Crystal & Symmetry & Method & Result \\
\hline
Ni$_{12}$ZnSi$_3$ & P4/mmm & r²SCAN & volume of the unit cell (16 atoms) 169.0 Å³; volume per atom 10.56 Å³ \\
HgZnSSe & P3m1 & Stillinger-Weber (force field) & unit cell volume 95.07 Å³; number of formula units Z 1; volume per atom 23.77 Å³ \\
InGaSSe & Pm & SevenNet-l3i5+D3(BJ) (machine-learned potential) & unit cell volume 410.8 Å³; number of atoms in the cell 16; volume per atom 25.68 Å³ \\
LiCuS & P6$_3$/mmc & WC & volume of the unit cell (6 atoms) 86.31 Å³ \\
Cs$_2$Sb & Pnma & GGA-PBEsol & volume of the conventional unit cell 1115 Å³; number of formula units Z 8; volume per atom 46.47 Å³ \\
YMg6Zr & P4/mmm & r²SCAN+rVV10 & cell volume V 188.1 Å³; number of atoms in the cell 8 \\
BeB$_2$CN$_4$ & I-4 & r²SCAN & unit cell volume 95.52 Å³; number of formula units Z 2 \\
IrCoGe4 & P4/mmm & HSE & volume of the conventional unit cell (6 atoms) 94.52 Å³; volume per atom 15.75 Å³ \\